First-principles data

MgBF5 (C2/c, No. 15) by r2SCAN+SOC -> r²SCAN bandgap including SOC 8.48 eV
Ag3N5O6 (Cmc2_1, No. 36) by r2SCAN+SOC -> r²SCAN bandgap including SOC 2.41 eV
Tl2Au4S3 (Pmmn) by r2SCAN+SOC -> r²SCAN bandgap including SOC 1.08 eV [lab value: Tl2Au4S3 (phase not stated): band gap 1.63 eV (direct)]
YAlTeO6 (P-31c) by r2SCAN+SOC -> r²SCAN bandgap including SOC 4.49 eV
VYSe2S2 (P-1, No. 2) by r2SCAN+SOC -> r²SCAN bandgap including SOC 1.05 eV
cesium hexachlorotantalate(V) (C2/c, No. 15) by r2SCAN+SOC -> r²SCAN bandgap including SOC 3.10 eV
C14H12N4PbS2 (Pc) by r2SCAN+SOC -> r²SCAN bandgap including SOC 3.23 eV
Sn2Ni2VY (Pmn2_1, No. 31) by r2SCAN+SOC -> r²SCAN bandgap including SOC 0.42 eV
Bi4Ba8O17 (I4mm, No. 107) by r2SCAN+SOC -> r²SCAN bandgap including SOC 1.14 eV
PtMgF6 (R-3, No. 148) by r2SCAN+SOC -> r²SCAN bandgap including SOC 2.89 eV